Simulation summary

We ran DFT-r2SCAN on tetragonal Bi2CaS2F4 [No. 139] and found that its density is 6.71 g/cc.

We ran r2SCAN+rVV10 on scheelite-type calcium molybdate and found that its density is 4.34 g/cc, its decomposition energy ΔEd (compound minus competing phases) is -207 meV/atom and its atomization energy per atom is 6.06 eV/atom. Measurements on it find a density of 4.34 g/cm³ (powellite).

We ran DFT-r2SCAN on tetragonal Al2SiS [No. 122] and found that its density is 2.20 g/cc, its decomposition energy ΔEd (compound minus competing phases) is 78 meV/atom and its atomization energy per atom is 4.14 eV/atom.

We ran DFT-r2SCAN on orthorhombic Re2WHfN6 [No. 63] and found that its density is 12.01 g/cc, its decomposition energy ΔEd (compound minus competing phases) is -121 meV/atom and its atomization energy per atom is 6.59 eV/atom.

We ran DFT-r2SCAN on ternary skutterudite Ge3Ir2S3 [R-3] and found that its density is 8.01 g/cc, its decomposition energy ΔEd (compound minus competing phases) is -105 meV/atom and its atomization energy per atom is 4.92 eV/atom. Experimentally, IrGe1.5S1.5 (alloy, skutterudite-type, ordered anions, R-3) has a density of 8.12 g/cm³ (298 K, X-ray density).

We ran a learned potential on amorphous Ge–Si–Te–Se (31 at.% Ge, 5 at.% Si, 7.7 at.% Te and 56.3 at.% Se) and found that its density is 4.170 g/cc, its atom density is 32.11 atoms/nm³ and its mean coordination number is 2.727.

When monoclinic Cu2AgSe2 [No. 14] is calculated with r2SCAN+rVV10, the density is 7.02 g/cc, the atomization energy per atom is 3.48 eV/atom and the N(EF) is 0.502 per eV per atom.

When tetragonal In2HgGeP4 [No. 111] is calculated with DFT-PBEsol, the density is 5.47 g/cc, the decomposition energy ΔEd (compound minus competing phases) is 55 meV/atom and the N(EF) is 0.02 per eV per atom.